At the DFT-r2SCAN level, the (001) surface of LaZr2Sn (Cmcm) (4.4 Å film) shows a surface ionisation energy of 3.28 eV.
According to r²SCAN+rVV10, monoclinic Ba<sub>8</sub>BiP<sub>4</sub> (C2/m) has an elastic stiffness C44 of 5.2 GPa, an elastic stiffness C55 of 5.6 GPa, an elastic stiffness C15 of 1.2 GPa, an elastic stiffness C25 of 0.6 GPa and an elastic stiffness C35 of 1.8 GPa.